Calculated properties

Li₃Nb₄ (space group P6/mmm)
functional: HSE06
unit cell volume: 116.7 Å³
number of atoms in the cell: 7

naquite (iron monosilicide)
functional: MACE-MPA-0 (machine-learned potential)
unit cell volume: 85.95 Å³
number of atoms in the cell: 8

NbSi₄Ti₄V₃ (space group I4̄2m)
functional: BEEF-vdW
unit cell volume (Z = 2): 360.3 Å³

Ti2TaP (space group Cmcm)
functional: r2SCAN
cell volume V: 247.0 Å³
number of formula units Z: 4

N₆S₂Sn₆Te (space group P3̄1m)
functional: r2SCAN
volume of the conventional unit cell: 238.1 Å³
number of atoms in the cell: 15

ordered Zr₀.₇₅Ti₀.₂₅Te₂ (space group R3̄m)
functional: rVV10
unit cell volume (hexagonal axes, 36 atoms): 1135 Å³

MgScAlO4 (space group R3m)
functional: r2SCAN
unit cell volume (hexagonal axes, Z = 3): 225.8 Å³

PtZn₂Zr (space group F4̄3m)
functional: r2SCAN
conventional cell volume: 258.3 Å³
number of atoms in the cell: 16

C₃Hf₂W (space group I4/mmm)
functional: WC
volume of the unit cell (12 atoms): 138.5 Å³

tellurium (space group Pm3̄m)
functional: AM05
unit cell volume (1 atom): 31.44 Å³

CoFe (space group R3̄m)
functional: PBEsol
unit-cell volume (hexagonal axes, 6 atoms): 65.26 Å³

SrW2Se6 (space group C2/m)
functional: PBEsol
unit cell volume (Z = 2): 473.8 Å³